## monoclinic ordered PbZr0.75Ti0.25O3 [Pm]
r2SCAN shifted to the HSE06 gap results
photon energy at which the direct absorption coefficient reaches 1 μm⁻¹: 4.07 eV
computed offset of the absorption onset above the band gap: 0.14 eV
photon energy at which the direct absorption coefficient reaches 10 μm⁻¹: 4.51 eV
direct-transition absorption coefficient α(589 nm): 0.00 per μm
theoretical maximum power conversion efficiency of a 0.5 μm thick solar cell from direct absorption: 0.0 %

## monoclinic Bi2NdLi3S6 [C2/m]
r2SCAN shifted to the HSE06 gap results
remark: 4f levels left out
photon energy at which the direct absorption coefficient reaches 1 μm⁻¹: 3.11 eV
computed offset of the absorption onset above the band gap: 0.39 eV
photon energy at which the direct absorption coefficient reaches 10 μm⁻¹: 3.33 eV
direct-transition absorption coefficient α(589 nm): 0.00 per μm
theoretical maximum power conversion efficiency of a 0.5 μm thick solar cell from direct absorption: 3.0 %

## monoclinic NpLi2NaO4 [Cm]
r2SCAN shifted to the HSE06 gap results
photon energy at which the direct absorption coefficient reaches 1 μm⁻¹: 3.61 eV
computed offset of the absorption onset above the band gap: 0.48 eV
photon energy at which the direct absorption coefficient reaches 10 μm⁻¹: 5.26 eV
direct-transition absorption coefficient α(589 nm): 0.00 per μm
theoretical maximum power conversion efficiency of a 0.5 μm thick solar cell from direct absorption: 0.8 %

## triclinic V2O3F3 [P1]
r2SCAN+U shifted to the HSE06 gap results
photon energy at which the direct absorption coefficient reaches 1 μm⁻¹: 2.86 eV
computed offset of the absorption onset above the band gap: 0.00 eV
photon energy at which the direct absorption coefficient reaches 10 μm⁻¹: 2.87 eV
direct-transition absorption coefficient α(589 nm): 0.00 per μm
theoretical maximum power conversion efficiency of a 0.5 μm thick solar cell from direct absorption: 6.3 %

## monoclinic CaMgSi2O6 (calcium magnesium disilicate) [C2/c]
r2SCAN shifted to the HSE06 gap results
photon energy at which the direct absorption coefficient reaches 1 μm⁻¹: 6.98 eV
computed offset of the absorption onset above the band gap: 0.48 eV
photon energy at which the direct absorption coefficient reaches 10 μm⁻¹: 8.16 eV
direct-transition absorption coefficient α(589 nm): 0.00 per μm
theoretical maximum power conversion efficiency of a 0.5 μm thick solar cell from direct absorption: 0.0 %

## orthorhombic Cs3VCl6·4H2O [Immm]
r2SCAN+U shifted to the HSE06 gap results
photon energy at which the direct absorption coefficient reaches 1 μm⁻¹: 6.10 eV
computed offset of the absorption onset above the band gap: 2.55 eV
photon energy at which the direct absorption coefficient reaches 10 μm⁻¹: 6.38 eV
direct-transition absorption coefficient α(589 nm): 0.00 per μm
theoretical maximum power conversion efficiency of a 0.5 μm thick solar cell from direct absorption: 0.0 %

## monoclinic FeSrTlCl5 [C2/c]
r2SCAN+U+rVV10 shifted to the HSE06 gap results
photon energy at which the direct absorption coefficient reaches 1 μm⁻¹: 4.01 eV
computed offset of the absorption onset above the band gap: 0.41 eV
photon energy at which the direct absorption coefficient reaches 10 μm⁻¹: 5.77 eV
direct-transition absorption coefficient α(589 nm): 0.00 per μm
theoretical maximum power conversion efficiency of a 0.5 μm thick solar cell from direct absorption: 0.1 %

## tetragonal TiCaNa2O4 [I-42m]
r2SCAN shifted to the HSE06 gap results
photon energy at which the direct absorption coefficient reaches 1 μm⁻¹: 5.90 eV
computed offset of the absorption onset above the band gap: 0.56 eV
photon energy at which the direct absorption coefficient reaches 10 μm⁻¹: 6.50 eV
direct-transition absorption coefficient α(589 nm): 0.00 per μm
theoretical maximum power conversion efficiency of a 0.5 μm thick solar cell from direct absorption: 0.0 %